Simulation summary

Calculations on beta-SnSe in Cmcm, orthorhombic (ε_biax = -3% in the (001) plane) with M06-SX yield a calculated band gap of 0.6 eV. Experimentally, unstrained SnSe (Pnma) has a band gap of 0.9 eV (approximate).
Calculations on CsLiMgS2 in I-4m2, tetragonal with r2SCAN+rVV10 yield a bulk over shear modulus of 1.52, a longitudinal sound speed of 4.32 km/s, a transverse sound speed of 2.56 km/s, a mean sound speed of 2.83 km/s, a Debye temperature of 291 K and a minimum lattice thermal conductivity of 0.62 W/(m K).
With r2SCAN with HSE06 band edges, we obtain for the point defect Va_V in α-Zn2V2O7 (remark: further charges may be stable) a transition level above valence band (+1/0) of 1.26 eV, a transition level below conduction band (+1/0) of 2.77 eV, a transition level above valence band (0/-1) of 1.93 eV, a transition level below conduction band (0/-1) of 2.11 eV, a transition level above valence band (-1/-2) of 2.77 eV and a transition level below conduction band (-1/-2) of 1.27 eV.
With r2SCAN, we obtain for ZrFeBC in P4/nmm, tetragonal an interband ε2 (0.5 eV) of 33, an interband ε2 (0.75 eV) of 41, an interband ε2 (1 eV) of 49, an interband ε2 (1.25 eV) of 45, an interband ε2 (1.5 eV) of 28 and an interband ε2 (2 eV) of 23.
With r2SCAN with HSE06 band edges, we obtain for interstitial Sn in Ba4Sn3O10 in I4/mmm (in the growth that favours it most) (remark: further charges may be stable) a formation energy with Fermi level at valence band top (charge 0) of 6.22 eV.
Calculations on CsAg2NbBr8 in P-1, triclinic with r2SCAN+rVV10 yield an energy above hull of 79 meV/atom, a cohesive energy of 3.10 eV/atom and a density of 4.49 g/cm³.
With WC, we obtain for the point defect Ag_Zr in Ruddlesden-Popper Ba2ZrO4 in I4/mmm, tetragonal (1 in every 5 substituted) (remark: doubtful: it includes the strain energy of another functional's geometry) a substitution energy of 11.4 eV.
With r2SCAN, we obtain for CeP2O7 in P2_12_12_1, orthorhombic an energy above hull of 0.0 meV/atom, a cohesive energy of 5.85 eV/atom and a density of 3.16 g/cm³.
Calculations on FrAsS3 in Immm with r2SCAN+rVV10 yield a distance to the next valence band of 0.07 eV.
Calculations on Ta2Mn4Al3C3 in C2/c, monoclinic with r2SCAN yield a formation energy of -0.3 eV per atom.
With r2SCAN, we obtain for Ti7WN8 in Fm-3m, cubic a reflectance (450 nm) of 52 %, a reflectance (550 nm) of 80 %, a reflectance (633 nm) of 88 % and a reflectance (650 nm) of 89 %.
With PET-MAD-S 1.6 (machine-learned potential), we obtain for HfReSn2S8 in C2/m, monoclinic a lowest optical phonon at the zone centre (negative if imaginary) of 50.62 cm⁻¹.
With r2SCAN+rVV10, we obtain for Mg3GaBi2 in C2/m, monoclinic an elastic constant (C44) of 18.5 GPa, an elastic constant (C55) of 9.9 GPa, an elastic constant (C66) of 11.7 GPa, an elastic constant (C15) of 5.4 GPa, an elastic constant (C25) of 1.2 GPa and an elastic constant (C35) of -15.1 GPa.
Calculations on K3In2As3 in Cmce with HSE06 yield a calculated least direct gap of 1.44 eV and a calculated band gap with spin-orbit coupling of 1.43 eV.
Calculations on Au8Ga2Si in C2/m with r2SCAN yield an electrons per atom (filled shells, Si 3p) of 2.8 and a band centre from the Fermi level (filled shells, Si 3p) of -4.67 eV.
With r2SCAN+rVV10 and r2SCAN, we obtain for Ba2ErCl7 in P2_1/c, monoclinic a strongest infrared line of 143 cm-1, a strongest infrared line's intensity of 215 km/mol, a total infrared intensity of 1586 km/mol and a highest polar longitudinal frequency of 266 cm-1.
Calculations on YMgSn2 in P4/mmm with r2SCAN yield a shear modulus of 23.2 GPa, a Young's modulus of 61.8 GPa, a Poisson ratio of 0.33, a density of 5.91 g/cm³, a hydrostatic bulk modulus of 60.2 GPa and a universal anisotropy index of 0.77.
Calculations on CaAu2O4 in I4_1/a, tetragonal with HSE06 with spin-orbit coupling where it matters, at 300 K yield a density-of-states mass of the holes in HSE06 of 3.15 mₑ.
Calculations on Zr6BI12 in R-3, rhombohedral with r2SCAN+rVV10 yield a density of 5.58 g/cm³, an energy above competing phases of -33 meV/atom, a cohesive energy of 4.27 eV/atom and a states at Fermi level of 0.20 per eV per atom.
Calculations on the Si_Hf–Si_Hf complex in zircon-type HfSiO4 with HSE06 (remark: Si_Hf–Si_Hf(+4) may not be converged) yield a transition level above valence band (+4/+3) of 0.03 eV and a transition level below conduction band (+4/+3) of 7.21 eV.
Calculations on TaRhCoPt in Pmmm (+1% uniaxial strain along [001], other dimensions held) with PBEsol yield an orbital moment of the most magnetic element of 0.001 μB, an energy relative to the unstrained cell of 1.677 meV/atom and a uniaxial stress, positive in tension of 4.173 GPa.
Calculations on the point defect O_i in PtIn6Ge2O9 in Fm-3m, cubic with r2SCAN with HSE06 band edges yield a unpaired electrons (charge +3) of 1, a unpaired electrons (charge +2) of 0.00, a unpaired electrons (charge +1) of 1, a unpaired electrons (charge 0) of 0.00, a unpaired electrons (charge -1) of 1 and a unpaired electrons (charge -2) of 0.00.
Calculations on PaSbS4 in C2/m, monoclinic with r2SCAN+rVV10 shifted to the HSE06 gap yield a refractive index at long wavelengths of 2.86, an electronic permittivity of 8.19, a refractive index at 589 nm of 3.22, a birefringence at long wavelengths of 0.647, a birefringence at 589 nm of 0.900 and an onset of direct absorption at 1 per μm of 2.32 eV.
With r2SCAN+rVV10, we obtain for KMgPuBr6 in P-31c a sizes of spin moments (with spin-orbit coupling, Pu) of 4.64 μB and a net spin moment (with spin-orbit coupling) of 4.86 μB per formula unit.